Simulation summary

* ScInSe2 (space group R3m): r2SCAN + SOC (remark: The undoped crystal's own electrons and holes change the coefficient by 10 μV/K or more up to 10¹⁹ per cm³ at 300 K, up to 10¹⁹ at 600 K and up to 10²⁰ at 900 K, and the second set's often at heavier doping and lower temperature too. Those values, of which some even have their sign reversed, hang on the gap, and on giving electrons and holes the same relaxation time. r2SCAN usually makes a gap too narrow. HSE06 gives these bands a gap of 0.36 eV) Seebeck coefficient at zero doping and T = 300 K -7 μV K⁻¹, Seebeck coefficient at zero doping and T = 600 K -9 μV K⁻¹, Seebeck coefficient at zero doping and T = 900 K 1 μV K⁻¹
* LiSrAs (space group Pnma): r2SCAN + SOC Seebeck coefficient at zero doping and T = 900 K -75 μV K⁻¹
* BaZn2Sb2 (space group Pnma): HSE06 + SOC Seebeck coefficient at zero doping and T = 300 K -42 μV K⁻¹, Seebeck coefficient at zero doping and T = 600 K -55 μV K⁻¹, Seebeck coefficient at zero doping and T = 900 K -58 μV K⁻¹
* CaGeSe2 (space group Pm): r2SCAN + SOC (remark: The undoped crystal's own electrons and holes change the coefficient by 10 μV/K or more up to 10¹⁸ per cm³ at 900 K, and the second set's often at heavier doping and lower temperature too. Those values hang on the gap, and on giving electrons and holes the same relaxation time. r2SCAN usually makes a gap too narrow. HSE06 gives these bands a gap of 1.05 eV) thermopower S (undoped, best-conducting direction, 600 K) -105 μV K⁻¹, thermopower S (undoped, best-conducting direction, 900 K) -84 μV K⁻¹, intrinsic Seebeck coefficient along the second most conductive axis at 600 K -95 μV K⁻¹, intrinsic Seebeck coefficient along the second most conductive axis at 900 K -56 μV K⁻¹, undoped Seebeck coefficient along the third-best conducting direction at 600 K 99 μV K⁻¹, undoped Seebeck coefficient along the third-best conducting direction at 900 K 17 μV K⁻¹
* Cu2HgSnSe4 (space group Pmn21): r2SCAN + SOC (remark: The undoped crystal's own electrons and holes change the coefficient by 10 μV/K or more up to 10¹⁹ per cm³ at 300 K, up to 10²⁰ at 600 K and up to 10²⁰ at 900 K, and the second set's often at heavier doping and lower temperature too. Those values, of which some even have their sign reversed, hang on the gap, and on giving electrons and holes the same relaxation time. r2SCAN can close a real gap) Seebeck coefficient at zero doping and T = 300 K -75 μV K⁻¹, Seebeck coefficient at zero doping and T = 600 K -66 μV K⁻¹, Seebeck coefficient at zero doping and T = 900 K -65 μV K⁻¹
* CrB-type SrGe (space group Cmcm): r2SCAN + SOC (remark: The undoped crystal's own electrons and holes change the coefficient by 10 μV/K or more up to 10²¹ per cm³ at 300 K, up to 10²¹ at 600 K and up to 10²¹ at 900 K, and the second set's often at heavier doping and lower temperature too. Those values, of which some even have their sign reversed, hang on the overlap, and on giving electrons and holes the same relaxation time. r2SCAN can close a real gap) intrinsic Seebeck coefficient along the c axis at 300 K -3 μV K⁻¹, intrinsic Seebeck coefficient along the c axis at 600 K -11 μV K⁻¹, intrinsic Seebeck coefficient along the c axis at 900 K -23 μV K⁻¹
* Sr3Bi2 (space group R-3): r2SCAN + SOC (remark: The undoped crystal's own electrons and holes change the coefficient by 10 μV/K or more up to 10¹⁸ per cm³ at 300 K, up to 10¹⁹ at 600 K and up to 10¹⁹ at 900 K, and the second set's often at heavier doping and lower temperature too. Those values hang on the gap, and on giving electrons and holes the same relaxation time. r2SCAN usually makes a gap too narrow. HSE06 gives these bands a gap of 0.25 eV) intrinsic a-axis thermopower at 300 K -52 μV K⁻¹, intrinsic a-axis thermopower at 600 K -48 μV K⁻¹, intrinsic a-axis thermopower at 900 K -7 μV K⁻¹, intrinsic Seebeck coefficient along the c axis at 300 K 182 μV K⁻¹, intrinsic Seebeck coefficient along the c axis at 600 K 182 μV K⁻¹, intrinsic Seebeck coefficient along the c axis at 900 K 182 μV K⁻¹
* Ca3Rh(CN)3 (space group P63/m): r2SCAN + SOC (remark: The undoped crystal's own electrons and holes change the coefficient by 10 μV/K or more up to 10¹⁸ per cm³ at 600 K and up to 10¹⁹ at 900 K, and the second set's often at heavier doping and lower temperature too. Those values, of which some even have their sign reversed, hang on the gap, and on giving electrons and holes the same relaxation time. r2SCAN usually makes a gap too narrow. HSE06 gives these bands a gap of 1.29 eV) Seebeck coefficient at zero doping and T = 600 K -463 μV K⁻¹, Seebeck coefficient at zero doping and T = 900 K -354 μV K⁻¹
* CdGa2SnAs4 (space group I-42m): r2SCAN + SOC (remark: The undoped crystal's own electrons and holes change the coefficient by 10 μV/K or more up to 10¹⁹ per cm³ at 600 K and up to 10¹⁹ at 900 K, and the second set's often at heavier doping and lower temperature too. Those values, of which some even have their sign reversed, hang on the gap, and on giving electrons and holes the same relaxation time. r2SCAN usually makes a gap too narrow. HSE06 gives these bands a gap of 0.57 eV) intrinsic a-axis thermopower at 300 K -288 μV K⁻¹, intrinsic a-axis thermopower at 600 K -150 μV K⁻¹, intrinsic a-axis thermopower at 900 K -107 μV K⁻¹, intrinsic Seebeck coefficient along the c axis at 300 K -293 μV K⁻¹, intrinsic Seebeck coefficient along the c axis at 600 K -150 μV K⁻¹, intrinsic Seebeck coefficient along the c axis at 900 K -106 μV K⁻¹
* TmBi2O4Cl (space group P4/mmm): r2SCAN + SOC intrinsic a-axis thermopower at 900 K -671 μV K⁻¹, intrinsic Seebeck coefficient along the c axis at 900 K -508 μV K⁻¹
* Bi3InSe6 (space group R3m): HSE06 + SOC Seebeck coefficient at zero doping and T = 300 K -158 μV K⁻¹, Seebeck coefficient at zero doping and T = 600 K -133 μV K⁻¹, Seebeck coefficient at zero doping and T = 900 K -122 μV K⁻¹
* CdAl4P4Se (space group R3m): r2SCAN + SOC intrinsic a-axis thermopower at 900 K -547 μV K⁻¹, intrinsic Seebeck coefficient along the c axis at 900 K -1020 μV K⁻¹
* Zr2SeS3 (space group C2/m): r2SCAN + SOC (remark: The undoped crystal's own electrons and holes change the coefficient by 10 μV/K or more up to 10¹⁹ per cm³ at 900 K, and the second set's often at heavier doping and lower temperature too. Those values hang on the gap, and on giving electrons and holes the same relaxation time. r2SCAN usually makes a gap too narrow. HSE06 gives these bands a gap of 1.26 eV) Seebeck coefficient at zero doping and T = 600 K -192 μV K⁻¹, Seebeck coefficient at zero doping and T = 900 K -163 μV K⁻¹
* CdIn4P4Se (space group R3m): HSE06 + SOC Seebeck coefficient at zero doping and T = 900 K -542 μV K⁻¹
* HoAuSn (space group F-43m): HSE Seebeck coefficient at zero doping and T = 300 K 3 μV K⁻¹, Seebeck coefficient at zero doping and T = 600 K -5 μV K⁻¹, Seebeck coefficient at zero doping and T = 900 K -5 μV K⁻¹
* Ba2Ca2P2O (space group I4/mmm): r2SCAN + SOC (remark: The undoped crystal's own electrons and holes change the coefficient by 10 μV/K or more up to 10¹⁸ per cm³ at 900 K, and the second set's often at heavier doping and lower temperature too. Those values hang on the gap, and on giving electrons and holes the same relaxation time. r2SCAN usually makes a gap too narrow. HSE06 gives these bands a gap of 1.09 eV) Seebeck coefficient at zero doping and T = 600 K -145 μV K⁻¹, Seebeck coefficient at zero doping and T = 900 K -143 μV K⁻¹